{"compound": "AgAlSiS4", "space_group": "C2", "method": "PET-OMAD-S (machine-learned potential)", "unit cell volume [Å³]": 895.6, "number of atoms in the cell": 42, "volume per atom [Å³]": 21.32}
{"compound": "trigonal Hf2Se", "space_group": "No. 164", "method": "rev-vdW-DF2", "unit cell volume [Å³]": 62.37, "number of atoms in the cell": 3, "volume per atom [Å³]": 20.79}
{"compound": "Y2H2ClI3", "space_group": "P3m1", "method": "r²SCAN+D3(BJ)", "unit cell volume [Å³]": 198.8, "number of atoms in the cell": 8}
{"compound": "triclinic NBrCl", "space_group": "No. 2", "method": "PET-OMat-S+D3(BJ) (machine-learned potential)", "unit cell volume (Z = 2) [Å³]": 167.3}
{"compound": "monoclinic CaZnF5", "space_group": "No. 15", "method": "HSE06", "unit cell volume [Å³]": 407.5, "number of atoms in the cell": 28}
{"compound": "BaZrV2O8", "space_group": "P-3m1", "method": "HISS+SOC", "unit cell volume (12 atoms) [Å³]": 198.2}
{"compound": "tetragonal La5Ir2AuIn2", "space_group": "No. 127", "method": "r²SCAN", "unit cell volume [Å³]": 569.0, "number of formula units Z": 2, "volume per atom [Å³]": 28.45}
{"compound": "cubic CaSnS2", "space_group": "No. 227", "method": "PET-OMat-S+D3(BJ) (machine-learned potential)", "unit cell volume (Z = 16) [Å³]": 1514, "volume per atom [Å³]": 23.65}
{"compound": "trigonal PtTiTe4", "space_group": "No. 164", "method": "r²SCAN", "unit cell volume (6 atoms) [Å³]": 167.9, "volume per atom [Å³]": 27.98}
{"compound": "tetragonal Ag7Cu", "space_group": "No. 139", "method": "GGA-PBEsol", "unit cell volume (Z = 2) [Å³]": 256.5, "volume per atom [Å³]": 16.03}
{"compound": "cubic Sc3InN4", "space_group": "No. 221", "method": "LAK", "unit cell volume [Å³]": 96.17, "number of atoms in the cell": 8}
{"compound": "orthorhombic Li3ScTiV3Co5Ge5", "space_group": "No. 44", "method": "r²SCAN+rVV10", "unit cell volume [Å³]": 454.7, "number of formula units Z": 2}